Computed values

TiSiO4 [P2] was studied in PBE, where its unit cell volume (18 atoms) equals 298.2 Å³ and its volume per atom equals 16.57 Å³.

tetragonal C3 Ta2 Zr1 [P4/nmm, #129] was studied in r²SCAN+SOC, where its unit cell volume (Z = 2) equals 140.3 Å³.

monoclinic Ba2 Ca4 Mg3 Sr3 [C2/m, #12] was studied in PET-MAD-S 1.6 (machine-learned potential), where its unit cell volume (Z = 2) equals 1059 Å³ and its volume per atom equals 44.12 Å³.

Within HSE06+D3, orthorhombic Bi3 Cs1 Se5 [Pnma, #62] is found to have a unit cell volume (Z = 4) of 1107 Å³ and a volume per atom of 30.76 Å³.

Within PET-OMat-S (machine-learned potential), monoclinic Co1 Pd2 Si4 Zr1 [Pm, #6] (remark: doubtful: it relaxed to a cell whose proportions differ from the given one's by over 8%) is found to have a unit cell volume (8 atoms) of 120.1 Å³.

Within r2SCAN, tetragonal Cr1 Cu5 [P4/mmm, #123] (remark: not the ground state; doubtful) is found to have a unit cell volume of 68.35 Å³, a number of formula units Z of 1 and a volume per atom of 11.39 Å³.

tetragonal Ag1 Al3 Ni1 Pt1 [P4mm, #99] was studied in PET-OMat-S (machine-learned potential), where its unit cell volume (6 atoms) equals 86.71 Å³ and its volume per atom equals 14.45 Å³.

tetragonal Al1 La2 Mn1 O6 [P4/mmm, #123] was studied in LDA, where its unit cell volume equals 106.2 Å³, its number of formula units Z equals 1 and its volume per atom equals 10.62 Å³.